First-principles data

Cd4S3Se in Pm / Stillinger-Weber (force field) / unit cell volume (8 atoms): 204.2 Å³